When monoclinic AgHg(CO3)2 [C2/c] is calculated with r²SCAN, the energy offset ΔE to the next same-spin valence band is 0.00 eV. We ran r2SCAN+U on monoclinic TlCrP2O7 [P21/c] and found that its energy offset ΔE to the next same-spin valence band is 0.00 eV. When monoclinic Nd2Br5 [P21/m] is calculated with r2SCAN+rVV10, the energy offset ΔE to the next same-spin valence band is 0.00 eV. When monoclinic SrLaNiRuO6 [Pc] is calculated with r2SCAN+U, the energy offset ΔE to the next same-spin valence band is 0.00 eV. When tetragonal Sr2CrHfO6 [I4/m] is calculated with r2SCAN+U, the energy offset ΔE to the next same-spin valence band is 0.00 eV. We ran r2SCAN+rVV10 on monoclinic RbBiMnTe3 [P21/m] and found that its energy offset ΔE to the next same-spin valence band is 0.00 eV. We ran r2SCAN+U+rVV10 on hexagonal FrMnBr3 [P63/mmc] and found that its energy offset ΔE to the next same-spin valence band is 0.00 eV. We ran r2SCAN+U on FeNpTiO6 [P42nm] and found that its energy offset ΔE to the next same-spin valence band is 0.86 eV. When monoclinic Rb2VBrCl6 [C2] is calculated with r2SCAN+rVV10, the energy offset ΔE to the next same-spin valence band is 0.00 eV. When triclinic CaRuO4 [P-1] is calculated with r²SCAN, the energy offset ΔE to the next same-spin valence band is 0.00 eV. When monoclinic Li4HfVO6 [C2] is calculated with r2SCAN+U, the energy offset ΔE to the next same-spin valence band is 1.46 eV. We ran r2SCAN+rVV10 on La6CoBr10 [P-1] and found that its energy offset ΔE to the next same-spin valence band is 0.20 eV. We ran r2SCAN+rVV10 on monoclinic K2U2SnTe6 [C2/m] and found that its energy offset ΔE to the next same-spin valence band is 0.00 eV. When Rb2Y2PaTe6 [C2/m] is calculated with r2SCAN+rVV10, the energy offset ΔE to the next same-spin valence band is 1.00 eV and the energy distance to the opposite-spin VBM is 0.88 eV. When orthorhombic TlCuPaS3 [Cmcm] is calculated with r²SCAN, the energy offset ΔE to the next same-spin valence band is 0.00 eV. When Sr4FeSbO8 [Cmmm] is calculated with r2SCAN+U, the energy offset ΔE to the next same-spin valence band is 0.37 eV. When orthorhombic Ni2(SeO3)F2 [Pnma] is calculated with r2SCAN+U, the energy offset ΔE to the next same-spin valence band is 0.00 eV. We ran r2SCAN+rVV10 on orthorhombic KOsCl2F6 [Pmmn] and found that its energy offset ΔE to the next same-spin valence band is 0.00 eV. When BaBeUN3 [P21/m] is calculated with r²SCAN, the energy offset ΔE to the next same-spin valence band is 0.07 eV. We ran r2SCAN+U+rVV10 on monoclinic RbPbFeBr5 [C2/c] and found that its energy offset ΔE to the next same-spin valence band is 0.05 eV. When monoclinic Sr2MnMoO6 [C2/c] is calculated with r2SCAN+U, the energy offset ΔE to the next same-spin valence band is 0.00 eV. When Ac2FeN3 [Immm] is calculated with r²SCAN, the energy offset ΔE to the next same-spin valence band is 0.09 eV. When monoclinic Ba3FeTa2O9 [C2/m] is calculated with r2SCAN+U, the energy offset ΔE to the next same-spin valence band is 1.27 eV. When Na2PbPuTe4 [P2/m] is calculated with r2SCAN+rVV10, the energy offset ΔE to the next same-spin valence band is 0.00 eV.